DFT results

| formula | space group | case | method | remark | result |
|---|---|---|---|---|---|
| tetragonal Ca2RuIr3Ge4 | P-4m2 | - | DFT (r2SCAN) | metallic, and in good metals electrons carry most of the heat | bulk over shear modulus 3.49; longitudinal sound speed 4.54 km/s; transverse sound speed 2.07 km/s; mean sound speed 2.33 km/s; Debye temperature 265 K; minimum lattice thermal conductivity 0.70 W/(m K) |
| rhombohedral ordered Ga0.5Al0.5As0.5P0.5 | R3m | at 600 K | DFT (r2SCAN) | - | frequency below which heat is carried in 100 nm grains (50%) 90 cm-1; frequency below which heat is carried in 100 nm grains (90%) 158 cm-1 |
| tetragonal CsSnI3 | - | - | r²SCAN+rVV10 | - | energy above hull 20 meV/atom; cohesive energy 2.77 eV/atom; density 4.58 g/cm³; formation energy with spin-orbit coupling -1.034 eV/atom |
| LaCoN3 | P-1 | - | r²SCAN + SOC | - | valence spin splitting 0.00 meV; valence spin splitting coefficient α 0.00 eV Å; conduction spin splitting 0.00 meV; conduction spin splitting coefficient α 0.00 eV Å |